1. Sc4Ni3PdSb4 (space group P-43m): PBEsol (remark: doubtful: the gap is so narrow that the bands may be crossed or inverted) calculated Eg 0.1 eV